Compound; Space group; Functional; Result
InMgCa; P4/nmm, No. 129; SCAN; "unit cell volume 165.1 Å³; number of formula units Z 2; volume per atom 27.52 Å³"
Eu2H3Cl; P-3m1, No. 164; DFT (r2SCAN); "conventional cell volume 94.58 Å³; number of atoms in the cell 6; volume per atom 15.76 Å³"
RbNa2BiBr6; R3; PET-MAD-S 1.6 (machine-learned potential); "unit cell volume (hexagonal axes, Z = 3) 1038 Å³; volume per atom 34.61 Å³"
Ca3CTe; Pm-3m, No. 221; r2SCAN+rVV10; unit cell volume (Z = 1) 124.2 Å³
Zn5S3SeTe; Imm2; DFT-PBEsol; "volume of the unit cell 429.1 Å³; number of formula units Z 2; volume per atom 21.45 Å³"
MnRu2Ge; Fm-3m, No. 225; OFR2; "unit cell volume (16 atoms) 209.3 Å³; volume per atom 13.08 Å³"
Cs2Li2ZrSe4; C222; hybrid DFT (HSE06); "cell volume 587.2 Å³; number of formula units Z 2"
Al2ZnGeAs4; I-42m, No. 121; hybrid DFT (HSE06); "unit-cell volume 365.4 Å³; number of atoms in the cell 16"
BeB2S4; Pc, No. 7; HSEsol; "unit cell volume (Z = 2) 193.9 Å³; volume per atom 13.85 Å³"
Sc2Si3; Fdd2, No. 43; DFT (r2SCAN); "unit-cell volume 660.2 Å³; number of atoms in the cell 40"
AuPd8Fe2; C2/m, No. 12; DFT-PBEsol; "unit cell volume 316.4 Å³; number of formula units Z 2"
BiInZn6; R-3m, No. 166; DFT-PBE; "cell volume (hexagonal axes) 479.2 Å³; number of formula units Z 3"
diantimony triselenide (Sb2Se3); R-3c, No. 167; DFT-PBEsol; unit cell volume (hexagonal axes, Z = 6) 870.7 Å³
Al2Ga2InP5; Cm, No. 8; GFN1-xTB (tight binding); conventional cell volume (20 atoms) 451.0 Å³
PbCaGeO4; Fdd2, No. 43; hybrid DFT (HSE06); "volume of the unit cell (Z = 8) 843.8 Å³; volume per atom 15.07 Å³"
CdZnSnSe4; I-4; PET-MAD-S 1.6 (machine-learned potential); unit cell volume (Z = 2) 385.0 Å³